Simulation summary

Formula, Space group, Functional, Colour parameter L*, a* coordinate in CIELAB color space, b*, C* value in CIELAB color space
AgAu3Sc, "Cm, no. 8", r2SCAN, 80, 2, 3, 4